With PBEsol+DMFT, we obtain for Ti2MnS6 (C2/m) a maximum long-time d-shell magnetic moment in the paramagnetic phase of 2.948 μ_B and a maximum equal-time d-shell moment of 3.212 μ_B.

With PBEsol+DMFT, we obtain for a neutral Ti vacancy in TiFe2Al (P4/mmm) (32-atom cell) a maximum long-time d-shell magnetic moment in the paramagnetic phase of 1.085 μ_B and a maximum equal-time d-shell moment of 2.005 μ_B.

Calculations on NiAuAgIn2 (P3m1) with PBEsol+DMFT yield a maximum long-time d-shell magnetic moment in the paramagnetic phase of 0.116 μ_B, a maximum equal-time d-shell moment of 0.977 μ_B and a quasiparticle mass renormalization of 1.275.

Calculations on MoZrTi2O8 (P422) (at 1.5 GPa) with PBEsol+DMFT yield a maximum long-time d-shell magnetic moment in the paramagnetic phase of 1.793 μ_B and a maximum equal-time d-shell moment of 2.148 μ_B.

With PBEsol+DMFT, we obtain for CuAl2-type Ta<sub>2</sub>Ni (I4/mcm) a maximum long-time d-shell magnetic moment in the paramagnetic phase of 0.044 μ_B, a maximum equal-time d-shell moment of 1.083 μ_B and a quasiparticle mass renormalization of 1.052.

With PBEsol+DMFT, we obtain for the zirconium tungsten chromium nitride ZrW<sub>2</sub>CrN<sub>2</sub> (P4mm) a maximum long-time d-shell magnetic moment in the paramagnetic phase of 0.079 μ_B, a maximum equal-time d-shell moment of 1.819 μ_B and a quasiparticle mass renormalization of 1.038.

With PBEsol+DMFT, we obtain for the (100) surface of Cu2MnSiS4 (I-42m) (5.3 Å film) a maximum long-time d-shell magnetic moment in the paramagnetic phase of 4.609 μ_B and a maximum equal-time d-shell moment of 4.653 μ_B.

Calculations on a neutral vacant Zr site (Va<sub>Zr</sub>) (11-fold site) in zirconium vanadium antimonide Zr<sub>6</sub>VSb<sub>2</sub> (P31m) (supercell size: 27 atoms) with PBEsol+DMFT yield a maximum long-time d-shell magnetic moment in the paramagnetic phase of 0.322 μ_B and a maximum equal-time d-shell moment of 1.939 μ_B.